When Sr4ZnCdGe4O2S12 [P-4] is calculated with r²SCAN, the unit-cell volume (24 atoms) is 568.1 Å³.

We ran r2SCAN+rVV10 on ThSnCl6 [P-31c] and found that its unit-cell volume (16 atoms) is 485.8 Å³.

We ran r2SCAN+rVV10 on U2O3Cl4 [C2/m] and found that its unit-cell volume is 815.8 Å³ and its number of formula units Z is 4.

We ran PBEsol on monoclinic RhPtAl2 [C2/m, monoclinic] and found that its unit-cell volume (8 atoms) is 114.0 Å³.